At the r2SCAN+DMFT at 600 K with no U on the anions, paramagnetic, at long wavelengths level, CuCrS2 (space group P63mc) shows a zero-frequency electronic refractive index n(0) within DMFT of 3.73.